Sm2O2S [P-3m1] / r2SCAN / mean phonon frequency (Sm): 142 cm-1 / mean phonon frequency (O): 402 cm-1 / mean phonon frequency (S): 236 cm-1
GeSe2 [Ibam] / r²SCAN+rVV10 / mean phonon frequency (Ge): 202 cm-1 / mean phonon frequency (Se): 137 cm-1